Formula, Symmetry, Theory, Energy above hull [meV/atom], Cohesive energy [eV/atom], Density [g/cm³]
C12H28N6NiS2, P-1, r²SCAN+rVV10, 129, 4.18, 1.51